r2SCAN run on CrTi2C2N [P-3m1, no. 164] finished: cell volume V = 57.06 Å³, number of atoms in the cell = 6, volume per atom = 9.510 Å³
PBE run on CuBe2 [Fd-3m, no. 227] finished: unit-cell volume (24 atoms) = 215.2 Å³
r2SCAN run on CuMg5O6 [C2/m] finished: volume of the unit cell (24 atoms) = 224.4 Å³
r2SCAN run on LiYCaS3 [C2/m, no. 12] finished: unit cell volume (24 atoms) = 509.3 Å³
optB88-vdW run on V2Mn3CoPb2 [R3m] finished: unit-cell volume (hexagonal axes) = 337.9 Å³, number of formula units Z = 3, volume per atom = 14.08 Å³
PET-OMAD-S+D3(BJ) (machine-learned potential) run on LaAgOS [P3m1] finished: unit-cell volume = 83.33 Å³, number of atoms in the cell = 4
PBE run on Cd4As2Br3 [Pa-3, no. 205] finished: cell volume V (72 atoms) = 2169 Å³
r2SCAN+D3(BJ) run on NbSTe [P-6m2, no. 187] finished: unit-cell volume = 136.4 Å³, number of formula units Z = 2, volume per atom = 22.74 Å³
r2SCAN run on Al4BaO7 [Pmn2_1, no. 31] finished: volume of the unit cell = 323.8 Å³, number of formula units Z = 2
r2SCAN run on CuLaAs [P6_3/mmc, no. 194] finished: volume of the conventional unit cell = 128.9 Å³, number of atoms in the cell = 6
r2SCAN run on Rh4TaMg3 [R-3m, no. 166] finished: cell volume (hexagonal axes, Z = 3) = 359.7 Å³
r2SCAN run on Pd5AgSi [P4/mmm] finished: unit cell volume (Z = 1) = 107.8 Å³, volume per atom = 15.40 Å³
r2SCAN run on Mn3Mo3C [Fd-3m, no. 227] finished: volume of the unit cell = 1452 Å³, number of formula units Z = 16
PBEsol run on zircon-type LuAsO4 finished: volume of the conventional unit cell = 304.0 Å³, number of formula units Z = 4
LDA run on rhombohedral GeTe finished: unit cell volume (hexagonal axes, Z = 3) = 153.6 Å³
SevenNet-l3i5 (machine-learned potential) run on In3NAs2 [Imm2, no. 44] finished: conventional cell volume = 285.6 Å³, number of formula units Z = 2